Hf2B3 [Cmcm] was studied in PBEsol, where its 300 K nanowire resistivity for a square cross section 8 nm on a side equals 20.7 micro-ohm cm.